When hcp Re (P63/mmc) (at 5 GPa) is calculated with DFT (PBEsol), the phonon-limited resistivity at 300 K is 11.6 μΩ cm. Experiment gives Re (hcp, P63/mmc) at ambient pressure a resistivity of 18.6 μΩ cm.
We ran DFT (PBEsol) on LaPd₂Al₃ (P6/mmm, #191) and found that its phonon-limited resistivity at 300 K is 16.5 μΩ cm.
When In₂AlAs₃ (I4̄m2, #119) is calculated with PET-OMAD-S (machine-learned potential), the shear modulus (Hill average) is 27.43 GPa, the Young's modulus (Hill average) is 71.01 GPa, the elastic constant C11 is 100.6 GPa, the elastic constant C12 is 27.39 GPa, the elastic constant C13 is 45.61 GPa and the elastic constant C33 is 79.91 GPa.
We ran DFT (PBEsol) on triniobium aluminide (Immm, #71) and found that its volume is 17.2 Å³/atom.
We ran r2SCAN meta-GGA on Li₃Mn₂P₂F (Imm2, #44) and found that its largest atomic moment is 3.53 μB, its magnetisation is 0.00 T and its lead of parallel spins over the best other order is -449 meV per magnetic atom.
When NbTiMo2 (Cmmm) is calculated with r2SCAN meta-GGA (remark: without LO-TO splitting), the top optical phonon is 245 cm-1.
We ran DFT (PBEsol) on Sn₂GeSiO₈ (I4̄, #82) and found that its mean electron mass is 0.21 m_e.
When ZrSiC₂ (P6₃mc, #186) (+1.5% (0001) biaxial strain) is calculated with GLLB-SC, the hole mass (harmonic mean over directions) is 0.945 m_e.
When TiWMoAl (F4̄3m, #216) is calculated with DFT (PBEsol), the elastic constant C44 is 99.82 GPa, the Drude plasma energy (mean over directions) is 3.678 eV, the resistivity times mean free path, ρλ (mean over directions) is 11.77 10⁻¹⁶ Ω m² and the Poisson's ratio (Hill average) is 0.398.
When ZnSeO₃·H₂O (Cc, #9) is calculated with r²SCAN+rVV10, the volume is 10.9 Å³/atom.
When LaFeNi₄ (Cmmm, #65) (transition: Curie) is calculated with PBE force theorem, Monte Carlo, the Curie temperature by the force theorem is 595 K. Experiment gives LaFeNi4 (P6/mmm) a Curie temperature of 190 K (onset of magnetic order, Mossbauer and susceptibility).
We ran the Bethe-Salpeter equation (on r²SCAN's bands) on K₂GeSiSe₄ (I4̄2m, #121) and found that its binding energy of the lowest singlet exciton by the Bethe-Salpeter equation is 0.374 eV, its height of the first bright exciton above the lowest singlet is 0.000 meV, its separation of the lowest singlet from the first that isn't dark is 0.000 meV, its total oscillator strength of the first bright exciton is 0.71 per nm³, its best-polarised oscillator strength of the first bright exciton is 1.1 per nm³ and its height of the lowest singlet exciton above the lowest triplet is 454.5 meV.